First-principles data

Crystal & Space group & Case & Method & Remark & Result \\
\hline
tetragonal Ba1 Nb5 O8 & P4/m, #83 & - & r2SCAN meta-GGA & - & bulk modulus 187 GPa \\
trigonal Bi1 Cl6 Ni1 Rb1 & P312, #149 & - & r2SCAN+U+rVV10 & - & mean Bader charge (Rb) 0.89 e; mean Bader charge (Bi) 1.76 e; mean Bader charge (Ni) 1.20 e; mean Bader charge (Cl) -0.64 e \\
trigonal Br3 Cs2 Rb1 & P$\bar{3}$m1, #164 & - & r2SCAN+rVV10 & - & field gradient Vzz (Cs) -1.61 ×10²¹ V/m²; field gradient's asymmetry (Cs) 0.00; quadrupole coupling size (Cs) 0.134 MHz; highest NQR line (Cs) 0.029 MHz; field gradient Vzz (Rb) 1.22 ×10²¹ V/m²; field gradient's asymmetry (Rb) 0.00 \\
tetragonal CrO$_{2}$ (100) on a hexagonal V$_{2}$AlC (10$\bar{1}$0) substrate & - & - & r2SCAN+rVV10 & - & work of separation 2.61 J/m²; shortest distance across 1.78 Å; contact potential 2.15 eV \\
triclinic B1 Rh3 Sb1 & P$\bar{1}$, #2 & - & r2SCAN meta-GGA & - & quadrupole coupling size (Sb) 179 MHz; highest NQR line (Sb) 53.1 MHz \\
hexagonal In1 Y3 & P6$_{3}$/mmc, #194 & - & r2SCAN meta-GGA & - & elastic constant (C11) 86.6 GPa; elastic constant (C12) 33.7 GPa; elastic constant (C13) 29.6 GPa; elastic constant (C33) 96.7 GPa; elastic constant (C44) 32.9 GPa \\
SnV4S8 & F-43m & (210) surface, ending in S over S (out of 3 S), V, 2 S (out of 3 S), V and Sn, from the bulk band edges & HSE06 hybrid DFT & - & surface electron affinity 4.84 eV \\
triclinic C$_{12}$H$_{13}$N$_{3}$O$_{4}$S & P$\bar{1}$, #2 & - & r2SCAN+rVV10 shifted to the HSE06 gap & - & theoretical onset above band gap 0.10 eV; onset of direct absorption at 10 per μm 3.85 eV; direct absorption at 589 nm 0.00 per μm; efficiency of an ideal solar cell 0.5 μm thick by direct absorption 11.2 % \\
rhombohedral La6 O12 W1 & R$\bar{3}$, #148 & - & r2SCAN meta-GGA & - & strongest infrared line 276 cm-1; strongest infrared line's intensity 5740 km/mol; total infrared intensity 21575 km/mol; highest polar longitudinal frequency 635 cm-1 \\
tetragonal Ir4 Ni5 & I4/mmm, #139 & - & r2SCAN meta-GGA & metallic, and in good metals electrons carry most of the heat & bulk over shear modulus 1.99; longitudinal sound speed 5.25 km/s; transverse sound speed 2.88 km/s; mean sound speed 3.21 km/s; Debye temperature 413 K; minimum lattice thermal conductivity 1.1 W/(m K) \\
TiSn2O4 & P42/mbc & interstitial H, in the growth that favours it most & r2SCAN with HSE06 band edges & - & formation energy with Fermi level in mid gap 1.01 eV \\
ZnIn4 & I4/m & - & r2SCAN meta-GGA & - & interband ε2 (0.5 eV) 91; interband ε2 (0.75 eV) 39; interband ε2 (1 eV) 31; interband ε2 (1.25 eV) 41; interband ε2 (1.5 eV) 32; interband ε2 (2 eV) 12 \\
β-SrGeP$_{2}$O$_{8}$ & - & +2.4% (001) biaxial strain, out-of-plane dimension fixed & HSE06+BSE & - & binding energy of the lowest direct exciton 1.237 eV; reflectance at 589 nm 7.471 %; refractive index at 589 nm 1.752 \\
rhombohedral O6 Pd1 Sr4 & R$\bar{3}$c, #167 & hole-type charge carriers & HSE06 with spin–orbit coupling & - & Seebeck coefficient at 900 K (doping 1e+18 per cm³) 786 μV/K; Seebeck coefficient at 900 K (doping 1e+19 per cm³) 588 μV/K; Seebeck coefficient at 900 K (doping 1e+20 per cm³) 391 μV/K; Seebeck coefficient at 900 K (doping 1e+21 per cm³) 203 μV/K \\
monoclinic Ag3 F6 I2 Mn1 & C2/m, #12 & - & r2SCAN+U & - & states at the Fermi level per eV per atom of its element (Ag 4d) 0.44; states at the Fermi level per eV per atom of its element (Mn 3d) 0.045; states at the Fermi level per eV per atom of its element (I 5p) 1.25; states at the Fermi level per eV per atom of its element (F 2p) 0.057 \\
tetragonal Ag1 La1 Pd1 Si2 & I$\bar{4}$m2, #119 & - & r2SCAN meta-GGA & - & shear modulus 57.7 GPa; Young's modulus 148 GPa; Poisson ratio 0.28; density 7.17 g/cm³; hydrostatic bulk modulus 114 GPa; universal anisotropy index 0.27 \\
rhombohedral As (0001) on an orthorhombic Si$_{2}$N$_{2}$O (010) substrate & - & - & r2SCAN+rVV10 & - & shortest distance across 1.91 Å; interface dipole -1.11 eV \\
Pd9ZnBi2 & P4/mmm & - & r2SCAN meta-GGA & - & reflectance (450 nm) 64 %; reflectance (550 nm) 68 %; reflectance (633 nm) 65 %; reflectance (650 nm) 65 % \\
tetragonal Ge1 O6 Pd1 Ru1 & P4$_{2}$nm, #102 & - & r2SCAN shifted to the HSE06 gap & - & refractive index at 589 nm (across c) 3.74; refractive index at 589 nm (along c) 4.25 \\
BaI2 & P-62m & - & r2SCAN+rVV10 & - & electron mass (in the ab plane) 0.57 m_e; electron mass (along c) 0.51 m_e \\
monoclinic Fe2 Pd5 & C2/c, #15 & - & GGA-PBEsol & - & longitudinal speed of sound in a polycrystal 4.993 km/s; transverse speed of sound in a polycrystal 2.377 km/s; elastic Debye temperature 330.9 K \\
monoclinic Pt3 Si4 & C2/m, #12 & - & r2SCAN meta-GGA & - & width of hyperbolic range 0.00 eV; mean interband ε2 from 800 to 2500 nm 25 \\
orthorhombic Ca2 Ir2 Sn1 & Immm, #71 & - & r2SCAN meta-GGA & - & states at the Fermi level 0.43 per eV per atom \\
amorphous Ti68Zr32 oxide & - & - & r2SCAN+rVV10 & a learned potential made the glass & Cahill-Pohl minimum thermal conductivity at 300 K 1.1 W/(m K); Cahill-Pohl minimum thermal conductivity at high temperature 1.4 W/(m K); longitudinal speed of sound 6.24 km/s; transverse speed of sound 3.23 km/s \\